Simulation summary

1. Al₂TeSeAt₂ (P1̄): HISS (remark: doubtful: it includes the strain energy of another functional's geometry) AlSeAt–AlTeAt mixing energy (C2/m endmembers as reference) 1.013 meV atom⁻¹